First-principles data

cubic intermetallic PtAg3 (Pm-3m) was studied in WC, where its cell volume equals 64.98 Å³ and its number of formula units Z equals 1.
ZrAuAl (P-6m2) was studied in rev-vdW-DF2, where its cell volume equals 55.56 Å³ and its number of formula units Z equals 1.
CrB-type GaNd was studied in r2SCAN, where its cell volume (Z = 4) equals 211.0 Å³.
monoclinic ordered ZnS0.25Se0.75 (Cm) was studied in Stillinger-Weber (force field), where its cell volume equals 353.3 Å³ and its number of atoms in the cell equals 16.